Computed values

SrCrO3 (P4/mmm) by r2SCAN+U -> M_tot 0.00 μB per formula unit
Ti2WB7 (R-3m, #166) by DFT (r2SCAN) -> M_tot 0.00 μB per formula unit
BaThN2 (P63/mmc, #194) by r2SCAN+rVV10 -> M_tot 0.00 μB per formula unit
Sc3Ni15Rh5P6 (R3m, #160) by DFT (PBEsol) -> M_tot 0.00 μB per formula unit
ZnAl4As4S (R3m, #160) by DFT (r2SCAN) -> M_tot 0.00 μB per formula unit
CaCrMnO4 (Pmn21, #31) by PBE+U -> M_tot 0.00 μB per formula unit
Mg2CoSn2 (C2/c, #15) by DFT (r2SCAN) -> M_tot 0.00 μB per formula unit
MnFe4CoSi4 (Cm, #8) by DFT (PBE) -> M_tot 4.05 μB per formula unit
NiSc2O4 (P-1, #2) by r2SCAN+U -> M_tot 0.22 μB per formula unit
V3SiB4 (Pmmm) by DFT (PBEsol) -> M_tot 0.00 μB per formula unit
LiMoO2 (P-1, #2) by DFT (r2SCAN) -> M_tot 0.00 μB per formula unit
TaWSe4 (Pmma) by r2SCAN+rVV10 (remark: the magnetic order is undecided) -> M_tot 0.43 μB per formula unit
(C2H8N)2(Br2)Br2 (Pmna) by r2SCAN+D4 -> M_tot 0.00 μB per formula unit
Li3CaAg2 (C2/m, #12) by DFT (r2SCAN) -> M_tot 0.00 μB per formula unit
Mg2In3MnS8 (R-3m) by PBEsol+SOC (remark: another spin order may be lower) -> M_tot 4.00 μB per formula unit
Y6Sb5 (C2/m, #12) by DFT (r2SCAN) -> M_tot 0.00 μB per formula unit